rVV10 predicts that TiSn$_{2}$S$_{4}$Se$_{2}$ [P-3m1] has a formation enthalpy of -0.69 eV atom⁻¹.